Sc2AuS (Cmcm) by r2SCAN → real permittivity ε′ at 633 nm -2.7, imaginary relative permittivity (2nk) at 633 nm 11